{"compound": "Pnma SrY2O4(101) covered by Pm-3m PrCd(110)", "method": "r2SCAN+rVV10", "closest atomic contact across the interface [Å]": 2.28, "interface dipole Δ [eV]": 0.919}
{"compound": "Pm-3m TiRu(100) on P42/mnm SnO2(100), fit 2", "method": "r2SCAN+rVV10", "closest atomic contact across the interface [Å]": 1.87, "interface dipole Δ [eV]": -2.09}